r2SCAN gives V₃ZnN (Cmcm) an elastic constant C11 of 277 GPa, an elastic constant C12 of 111 GPa, an elastic constant C13 of 109 GPa, an elastic constant C22 of 310 GPa, an elastic constant C23 of 90.4 GPa and an elastic constant C33 of 306 GPa. r²SCAN+rVV10 gives Ca2LaInSe4 (P2/m) an elastic constant C46 of 15.4 GPa. r²SCAN+rVV10 and r²SCAN predicts that AgIn₂SbTe₂ (Cmc2₁) has an elastic constant C11 of 60.8 GPa, an elastic constant C12 of 32.9 GPa, an elastic constant C13 of 25.6 GPa, an elastic constant C22 of 59.9 GPa, an elastic constant C23 of 25.8 GPa and an elastic constant C33 of 71.0 GPa. r2SCAN predicts that Sc₄Ir₃Pt (R3̄m) (remark: elastically unstable) has an elastic constant C11 of 232 GPa, an elastic constant C12 of 163 GPa, an elastic constant C13 of 119 GPa, an elastic constant C33 of 277 GPa, an elastic constant C44 of 2.3 GPa and an elastic constant C14 of -55.1 GPa. r2SCAN predicts that Y₃MgPd₂CuAl₂ (Amm2) has an elastic constant C11 of 118 GPa, an elastic constant C12 of 77.7 GPa, an elastic constant C13 of 77.8 GPa, an elastic constant C22 of 129 GPa, an elastic constant C23 of 52.9 GPa and an elastic constant C33 of 125 GPa. r²SCAN+U gives Mn3TeO8 (P1) an elastic constant C44 of 90.6 GPa, an elastic constant C55 of 82.9 GPa, an elastic constant C66 of 105 GPa, an elastic constant C14 of -2.5 GPa, an elastic constant C15 of -23.3 GPa and an elastic constant C16 of -23.6 GPa. r2SCAN gives Y₂Mg₃In (Fmmm) an elastic constant C44 of 41.0 GPa, an elastic constant C55 of 34.0 GPa and an elastic constant C66 of 34.0 GPa. r²SCAN+rVV10 gives Ag₂Hg₇P₈I₆ (C2/m) an elastic constant C46 of 0.7 GPa. r2SCAN gives Bi2MgRhO6 (P21/c) an elastic constant C44 of 79.1 GPa, an elastic constant C55 of 66.3 GPa, an elastic constant C66 of 60.7 GPa, an elastic constant C15 of -18.6 GPa, an elastic constant C25 of -14.3 GPa and an elastic constant C35 of -7.9 GPa. r²SCAN+rVV10 gives TaSe3 (P21/m) an elastic constant C46 of 13.6 GPa. r²SCAN+U gives KFeF₄ (Cmcm) an elastic constant C44 of 25.4 GPa, an elastic constant C55 of 25.7 GPa and an elastic constant C66 of 11.1 GPa. r2SCAN gives Ti3Co4As4 (Pm) an elastic constant C44 of 82.7 GPa, an elastic constant C55 of 62.6 GPa, an elastic constant C66 of 72.4 GPa, an elastic constant C15 of -3.1 GPa, an elastic constant C25 of -3.7 GPa and an elastic constant C35 of -14.0 GPa.